Calculated properties

crystal & symmetry & functional & remark & total spin moment per formula unit [μB] \\
\hline
CeRu2Si2 & I4/mmm & OFR2 & - & 0.00 \\
Cr5Fe3 & Cmmm & GGA-PBEsol & other calculations of this phase find no net moment & 5.44 \\
Ni3GeO5 & P4/nmm & r²SCAN & - & 0.00 \\
NaCuCdSiSe₄ & I4̄ & r²SCAN+rVV10 & - & 0.00 \\
HgZnSeS & R3m & r²SCAN+rVV10 & - & 0.00 \\
Tl₂Sc₃Te₆ & C2/m & r²SCAN+rVV10 & - & 0.00 \\
Fe2PbO4 & Fd-3m & LDA & not the ground state & 8.79 \\
LiMn₂N₂ & Pc & r²SCAN & the magnetic order is undecided & 0.00 \\
LaMnSi & P4/nmm & GGA-PBEsol & - & 1.78 \\
Fe₂GeO & Cmmm & SCAN & another spin order may be lower & 5.68 \\
K₂LiCu₂Cl₆ & C2/m & r²SCAN+U+rVV10 & - & 1.00 \\
SrEuGe₄ & I4̄m2 & GGA-PBEsol & another spin order may be lower & 6.77 \\
Nb₂V₂Au₃ & P3m1 & r²SCAN & not the ground state; doubtful & 1.44 \\
Zr₃Ni₂AlN & Fd3̄m & r²SCAN & - & 0.00 \\
Rb₂MnCl₅ & Cmcm & r²SCAN+U+rVV10 & the magnetic order is undecided & 4.0 \\
RaCr₂Bi₂ & I4/mmm & r²SCAN & - & 0.00 \\
EuAl₄ & I4/mmm & GGA-PBE & - & 6.95 \\
La₂URu₂ & P4/mbm & r²SCAN & - & 0.00 \\
Fe₂PtPd & P4/mmm & TPSS & - & 6.74 \\
CaMnSi3O8 & Pc & r²SCAN & another spin order may be lower & 5.00 \\
TeO2 & Ia-3 & r²SCAN+rVV10 & - & 0.00 \\
Y₂ScGe₂ & Immm & r²SCAN & - & 0.00 \\
CoRhAg₁₄ & Cmmm & GGA-PBEsol & another spin order may be lower & 1.58 \\
MgMn₂GeO₆ & R3 & GGA-PBEsol & not the ground state & 7.99 \\